r2SCAN+U predicts that CoFe4AlO8 (space group P-1, No. 2) has a crystal density of 5.01 g cm⁻³ and a decomposition energy ΔEd (compound minus competing phases) of 21 meV atom⁻¹.